Simulation summary

As measured, PbSe (Fm-3m) has a band gap of 0.26 eV (halite, 298 K). At the HSE level, clausthalite (lead(II) selenide) shows a computed energy gap of 0.73 eV. At the HSE level, ordered CsCd0.5Zn0.5P [Ibam, No. 72] shows a computed energy gap of 0.93 eV. According to r²SCAN, TiFeAs [Pnma, No. 62] has a computed energy gap of 0.00 eV. According to r2SCAN+D3(BJ), H3BOF4 [P-1] has a computed energy gap of 8.80 eV. According to HSE, Au4Si [Im-3m, No. 229] has a computed energy gap of 0.00 eV. At the DD-r2SCANH+SOC level, scandium(III) telluride (Sc2Te3) [R-3, No. 148] shows a computed energy gap of 0.67 eV. According to HSE, Ca7Zr4NbO16 [Cm] has a computed energy gap of 1.64 eV. According to GGA-PBEsol, HfGe3Si2N8 [R3m, No. 160] has a computed energy gap of 1.78 eV. According to HSE, the (110) facet of BeZnTe2 [I-42d, No. 122] (8.3 Å thin film) has a computed energy gap of 2.80 eV. At the HSE level, Rb3NpO4 [P2/c, No. 13] shows a computed energy gap of 3.03 eV. According to r²SCAN, Zr2ON2 [P1] has a computed energy gap of 2.11 eV. At the HSE level, C5H5AlBr3N [P2_1/c, No. 14] shows a computed energy gap of 4.72 eV. According to r2SCAN+rVV10, Na4AuIBrCl [P2/m, No. 10] (+0.8% strain applied along the [001] axis) has a computed energy gap of 2.73 eV. At the r2SCAN+rVV10 level, Rb3PmEr2S6 [C2/m, No. 12] (remark: 4f levels left out) shows a computed energy gap of 2.59 eV. In the lab, SiSe2 (phase not stated) shows a band gap of 2.4 eV. According to r2SCAN+rVV10, silicon diselenide (SiSe2) [P4_2/nmc, No. 137] has a computed energy gap of 1.32 eV. According to HSE06+D3(BJ), C18Br6 [Fdd2, No. 43] (at 4.5 GPa) has a computed energy gap of 1.72 eV.